DFT results

Q: What does GGA-PBEsol give for hexagonal Pd$_{2}$AgCu$_{2}$In (space group P-6m2)?
A: The formation energy is -0.13 eV per atom.

Q: What does r²SCAN+U give for trigonal Ag$_{2}$FeAlO$_{4}$ (space group P-3m1)?
A: The formation energy is -1.69 eV per atom.

Task: estimate the GGA-PBEsol result for BaV2PdO8 (space group P-3).
Answer: formation energy -2.09 eV per atom

Task: estimate the r²SCAN+U result for tetragonal LiCa$_{2}$Cu$_{4}$FeO$_{8}$ (space group P-4m2).
Answer: formation energy -1.61 eV per atom

Q: What does LAK give for hexagonal SiGe (space group P-6m2)?
A: The formation energy is 0.05 eV per atom.

Task: estimate the r²SCAN result for LaSF (space group P-6m2).
Answer: formation energy -3.39 eV per atom

Q: What does r²SCAN give for orthorhombic NbMnCo (space group Imma)?
A: The formation energy is -0.08 eV per atom.

Q: What does revTPSS give for RbH2PO4 (space group I-42d)?
A: The formation energy is -1.76 eV per atom.
Experiment gives it a formation enthalpy of -1569.7 kJ/mol (298 K).